First-principles data

Calculations on Ta₂VW₃ (space group P4/mmm, No. 123) with r2SCAN meta-GGA yield a cell volume V of 96.25 Å³ and a number of atoms in the cell of 6.
With r2SCAN meta-GGA, we obtain for TbRe₂SiC (space group Cmcm, No. 63) a cell volume V of 310.2 Å³ and a number of atoms in the cell of 20.
Calculations on Ag₂ZnScF₇ (space group Imm2, No. 44) with r2SCAN meta-GGA yield a cell volume V (44 atoms) of 615.1 Å³.
With SevenNet-l3i5 (machine-learned potential), we obtain for MgCo₄Ge₆ (space group I-42m, No. 121) a cell volume V (22 atoms) of 331.9 Å³.
Calculations on potassium bromate (space group R3m, No. 160) with HSE06 hybrid DFT yield a cell volume V (hexagonal axes, Z = 3) of 268.6 Å³ and a volume per atom of 17.91 Å³.
Calculations on AgY₂ (space group P4/mmm, No. 123) with DFT (PBEsol) yield a cell volume V of 154.6 Å³, a number of formula units Z of 2 and a volume per atom of 25.77 Å³.
Calculations on TiSiC₂ (space group R3m, No. 160) with DFT (PBE) yield a cell volume V (hexagonal axes) of 142.1 Å³, a number of formula units Z of 3 and a volume per atom of 11.85 Å³.
With r2SCAN-L, we obtain for Au₂Al (space group P-62m, No. 189) a cell volume V (9 atoms) of 152.5 Å³.
Calculations on rock-salt hafnium monocarbide with DFT-LDA yield a cell volume V (8 atoms) of 96.01 Å³ and a volume per atom of 12.00 Å³.
With r2SCAN0, we obtain for Na4BrCl3 (space group Pm-3m) a cell volume V of 184.2 Å³ and a number of formula units Z of 1.
Calculations on CoAuSi₂ (space group Pmc2₁, No. 26) with DFT (PBE) yield a cell volume V of 114.0 Å³ and a number of atoms in the cell of 8.
Calculations on GeSb₂Se₄ (space group I-4m2, No. 119) with rSCAN yield a cell volume V (14 atoms) of 365.5 Å³ and a volume per atom of 26.11 Å³.
Calculations on La₂CoNiSe₆ (space group R-3, No. 148) with r2SCAN meta-GGA yield a cell volume V (hexagonal axes, Z = 3) of 646.8 Å³.
With DFT (PBEsol), we obtain for Ca₂YSe₃ (space group C2/m, No. 12) a cell volume V of 291.1 Å³, a number of formula units Z of 2 and a volume per atom of 24.26 Å³.
With HSE06 hybrid DFT, we obtain for LaAu2ZnSn (space group F222) a cell volume V (Z = 4) of 452.7 Å³ and a volume per atom of 22.64 Å³.
Calculations on Y₃Pt (space group Pnma, No. 62) with r2SCAN meta-GGA yield a cell volume V of 448.6 Å³ and a number of formula units Z of 4.
With r2SCANh, we obtain for CuSiAsS (space group R3m, No. 160) a cell volume V (hexagonal axes) of 228.0 Å³, a number of atoms in the cell of 12 and a volume per atom of 19.00 Å³.
With r2SCAN meta-GGA, we obtain for tetragonal BTO a cell volume V (5 atoms) of 64.90 Å³.
With HSE06 hybrid DFT, we obtain for NbCuAu₇In (space group Cm, No. 8) a cell volume V (Z = 2) of 346.0 Å³.
Calculations on Ta₃Nb₃C₂S₄ (space group P-3m1, No. 164) with MACE-MPA-0 (machine-learned potential) yield a cell volume V of 174.3 Å³, a number of formula units Z of 1 and a volume per atom of 14.53 Å³.
With r2SCAN meta-GGA, we obtain for Ag₂Ga₃Sn₃ (space group C222, No. 21) a cell volume V (16 atoms) of 341.5 Å³.
With r2SCAN meta-GGA, we obtain for scandium(III) selenide (space group Fddd, No. 70) a cell volume V of 1939 Å³, a number of formula units Z of 16 and a volume per atom of 24.24 Å³.
Calculations on Nb₅MoCo₄ (space group P4/mmm, No. 123) with r2SCAN meta-GGA (remark: doubtful: a missing or small moment may come from starting with too little spin, or none) yield a cell volume V (10 atoms) of 145.6 Å³ and a volume per atom of 14.56 Å³.
Calculations on Cu₂InScO₄ (space group P-3m1, No. 164) with PET-OMat-S (machine-learned potential) yield a cell volume V of 109.1 Å³ and a number of atoms in the cell of 8.